DFT results

Compound & Symmetry & Case & Theory & Remark & Result \\
\hline
TiNb5Sb2 & P-4m2, no. 115 & - & r²SCAN & - & C_abs/V of a small sphere in water (400–700 nm) 11 μm²/μm³; C_abs/V of a small sphere in water (700–1350 nm) 3.9 μm²/μm³ \\
Pr2SiO4Te & Pbcm, no. 57 & - & r²SCAN & - & highest phonon frequency ω_max 960 1/cm; highest zone-centre LO frequency 953 1/cm; average phonon frequency ⟨ω⟩ 349 1/cm; Debye temperature θD from the average phonon frequency 669 K; largest frequency gap in the phonon band structure 239 1/cm; vibrational zero-point energy 64.9 meV per atom \\
VNiPt & Pmmn, no. 59 & - & r²SCAN & - & Fermi-level DOS projected onto V 3d orbitals (per eV per V atom) 1.09; Fermi-level DOS projected onto Ni 3d orbitals (per eV per Ni atom) 0.51; Fermi-level DOS projected onto Pt 5d orbitals (per eV per Pt atom) 0.28 \\
NdZnAsO & P4/nmm, no. 129 & p-type conduction & r2SCAN + spin-orbit coupling & The undoped crystal's own electrons and holes change the coefficient by 10 μV/K or more up to 10¹⁸ per cm³ at 900 K, and the second set's often at heavier doping and lower temperature too. Those values hang on the gap, and on giving electrons and holes the same relaxation time. r2SCAN usually makes a gap too narrow. In the DFT code and without spin-orbit coupling, HSE06 gives these bands a gap of 1.61 eV & thermoelectric power (TEP) at 900 K with doping of 1e+18 per cubic centimetre 665 uV/K; thermoelectric power (TEP) at 900 K with doping of 1e+19 per cubic centimetre 482 uV/K; thermoelectric power (TEP) at 900 K with doping of 1e+20 per cubic centimetre 290 uV/K; thermoelectric power (TEP) at 900 K with doping of 1e+21 per cubic centimetre 116 uV/K \\
K2Mn3Cl8 & R-3m & - & r2SCAN+U+rVV10 & - & cell volume per atom 26.7 Å³ per atom \\
Zr3Rh2PdZnIn2 & Amm2 & - & r²SCAN & - & N(EF) 0.65 per eV per atom \\
Re2GaAlSi2 & Pmma, no. 51 & - & r²SCAN & - & E_form -0.42 eV per atom \\
Na2SnGeI6 & R3, no. 146 & - & GGA-PBEsol & - & calculated smallest valence-to-conduction band gap at the same k-point 1.214 eV \\
Mn4Ir7Ge6 & Im-3m, no. 229 & - & r²SCAN & - & imaginary part of the dielectric constant due to interband transitions at 0.5 eV 25; imaginary part of the dielectric constant due to interband transitions at 0.75 eV 21; imaginary part of the dielectric constant due to interband transitions at 1 eV 21; imaginary part of the dielectric constant due to interband transitions at 1.25 eV 21; imaginary part of the dielectric constant due to interband transitions at 1.5 eV 15; imaginary part of the dielectric constant due to interband transitions at 2 eV 17 \\
TlBiP2S6 & P21, no. 4 & - & r²SCAN & - & phonon free energy at 50 K 41 meV per atom; phonon free energy at 100 K 36 meV per atom; phonon free energy at 200 K 15 meV per atom; phonon free energy at 298 K -16 meV per atom; phonon free energy at 600 K -149 meV per atom; phonon free energy at 1000 K -384 meV per atom \\
SnSi7C8 & R3m, no. 160 & under biaxial strain of +1% in the (0001) plane & r²SCAN & - & cell volume per atom 11.2 Å³ per atom \\
Zr2MnCu & I4/mmm, no. 139 & - & r²SCAN & - & DOS near EF (about ±0.4 eV) 0.738 states/eV per atom; total energy with respect to the P4/mmm configuration with 33% unlike-atom pairs 31.11 meV per atom \\
Ta5Ga2As & Fmmm, no. 69 & - & r²SCAN & - & elastic tensor component C44 122 GPa; elastic tensor component C55 67.3 GPa; elastic tensor component C66 64.8 GPa \\
Li2CePN & I4/mcm, no. 140 & - & r²SCAN & - & E above hull 51 meV per atom; energy of cohesion 4.21 eV per atom; mass density 4.24 g/cc \\
BaSrZn2 & R3m & neutral Zn interstitial, 28-atom cell & HSEsol & - & DOS near EF (about ±0.4 eV) 0.790 states/eV per atom \\
LaIr5/diamond(100) Schottky contact & - & - & r²SCAN & - & γ_int 3.32 J m-2 \\